Formula & Symmetry & Functional & Remark & Result \\
\hline
Sc2Au7Zn12 & P-3 & DFT-r2SCAN & - & E$_{hull}$ 39 meV atom⁻¹; crystal binding energy relative to isolated atoms 2.69 eV per atom; N(E$_F$) 0.34 per eV per atom; γ$_{band}$ 16.8 mJ/(mol K²); density ρ 10.77 g/cm³; heat of formation with spin-orbit effects included -0.338 eV per atom \\
Pt2InGa & P21/m & DFT-r2SCAN & - & E$_{hull}$ 0.0 meV atom⁻¹; crystal binding energy relative to isolated atoms 4.83 eV per atom; N(E$_F$) 0.24 per eV per atom; γ$_{band}$ 2.28 mJ/(mol K²); density ρ 13.04 g/cm³; heat of formation with spin-orbit effects included -0.649 eV per atom \\
Y3HfRh4 & P4/mmm & DFT-r2SCAN & - & E$_{hull}$ 6 meV atom⁻¹; crystal binding energy relative to isolated atoms 5.95 eV per atom; N(E$_F$) 0.51 per eV per atom; γ$_{band}$ 9.60 mJ/(mol K²); density ρ 9.23 g/cm³; heat of formation with spin-orbit effects included -0.886 eV per atom \\
CsCu$_2$VBr$_8$ & C2/m & r2SCAN+rVV10 & - & E$_{hull}$ 97 meV atom⁻¹; crystal binding energy relative to isolated atoms 3.03 eV per atom; N(E$_F$) 0.60 per eV per atom; γ$_{band}$ 16.9 mJ/(mol K²); density ρ 4.44 g/cm³ \\
Mg$_5$Zr$_3$ & Cmmm & DFT-r2SCAN & - & E$_{hull}$ 81 meV atom⁻¹; crystal binding energy relative to isolated atoms 3.14 eV per atom; N(E$_F$) 0.66 per eV per atom; γ$_{band}$ 12.40 mJ/(mol K²); density ρ 3.64 g/cm³ \\
WMoSi4 & P4/mmm & DFT-r2SCAN & - & E$_{hull}$ 0.0 meV atom⁻¹; crystal binding energy relative to isolated atoms 5.77 eV per atom; N(E$_F$) 0.07 per eV per atom; γ$_{band}$ 0.96 mJ/(mol K²); density ρ 8.11 g/cm³; heat of formation with spin-orbit effects included -0.380 eV per atom \\
LiAl(SeO$_4$)$_2$ & C2 & r2SCAN, harmonic, at constant volume & - & r2SCAN harmonic phonon heat capacity at 298 K 205 J/(mol K) \\
MgScHfS4 & Imma & DFT-r2SCAN & - & E$_{hull}$ 39 meV atom⁻¹; crystal binding energy relative to isolated atoms 5.28 eV per atom; N(E$_F$) 0.37 per eV per atom; γ$_{band}$ 6.09 mJ/(mol K²); density ρ 4.17 g/cm³; heat of formation with spin-orbit effects included -1.863 eV per atom \\
SrMg6Ga2 & P4/mmm & DFT-r2SCAN & - & E$_{hull}$ 3 meV atom⁻¹; crystal binding energy relative to isolated atoms 2.18 eV per atom; N(E$_F$) 0.35 per eV per atom; γ$_{band}$ 7.38 mJ/(mol K²); density ρ 2.93 g/cm³ \\
La$_2$Ag$_4$Zn$_3$In & P$\bar{4}$m2 & DFT-r2SCAN & - & E$_{hull}$ 62 meV atom⁻¹; crystal binding energy relative to isolated atoms 2.90 eV per atom; N(E$_F$) 0.68 per eV per atom; γ$_{band}$ 16.1 mJ/(mol K²); density ρ 7.77 g/cm³ \\
Ti$_5$MnRu$_6$ & Immm & DFT-r2SCAN & - & E$_{hull}$ 4 meV atom⁻¹; crystal binding energy relative to isolated atoms 6.08 eV per atom; N(E$_F$) 0.52 per eV per atom; γ$_{band}$ 14.6 mJ/(mol K²); density ρ 8.72 g/cm³ \\
46La$_2$O$_3$-54TiO$_2$ glass (mol%) & - & r2SCAN+rVV10 & a learned potential made the glass & S$_{vib}$(300 K) 2.75 k_B per atom; zero point energy E$_{ZP}$ 59.9 meV atom⁻¹ \\